Computed values

## CeZrGe2O8 (space group I-4m2)
r²SCAN results
hole mass (in the ab plane): 1.2 m_e
hole mass (along c): 15 m_e

## YCoFeO<sub>5</sub> (space group P2<sub>1</sub>/c)
r2SCAN+U results
hole mass (at 9° from the normal to the ab plane): 0.82 m_e
hole mass (at 9° from a): 1.2 m_e
hole mass (along b): 10 m_e

## RbKSnO<sub>3</sub> (space group C2/c)
r²SCAN results
hole mass (along c): 1.7 m_e
hole mass (normal to the bc plane): 22 m_e
hole mass (along b): 34 m_e

## ZnFeSnO<sub>4</sub> (space group Imma)
r2SCAN+U results
hole mass (along c): 4.7 m_e
hole mass (along b): 16 m_e

## K2VCl6 (space group Immm)
r2SCAN+U+rVV10 results
hole mass (along c): 2.3 m_e
hole mass (along a): 3.8 m_e
hole mass (along b): 4.3 m_e

## TlPb<sub>2</sub>InF<sub>8</sub> (space group P2/m)
r²SCAN results
hole mass (at 3° from a): 1.7 m_e
hole mass (at 3° from the normal to the ab plane): 28 m_e
hole mass (along b): 44 m_e

## BaSrCaMgSi<sub>2</sub>O<sub>8</sub> (space group P3m1)
r²SCAN results
hole mass (in the ab plane): 8.8 m_e
hole mass (along c): 2.2 m_e

## Pb2Cu(OH)2Cl3 (space group I41/acd)
r2SCAN+rVV10 results
hole mass (in the ab plane): 15 m_e
hole mass (along c): 1.1 m_e